formula & space group & theory & magnitude of the Sr quadrupole coupling constant [MHz] & maximum strontium nuclear quadrupole resonance (NQR) frequency [MHz] & EFG tensor eigenvalue V$_{zz}$ for Mg [×10²¹ V/m²] & asymmetry parameter η of the Mg EFG tensor & magnitude of the Mg quadrupole coupling constant [MHz] & maximum magnesium nuclear quadrupole resonance (NQR) frequency [MHz] \\
\hline
BaSrMgP$_2$ & Cmc2$_1$ & r2SCAN+rVV10 & 36.9 & 6.15 & -0.89 & 0.64 & 4.28 & 1.20 \\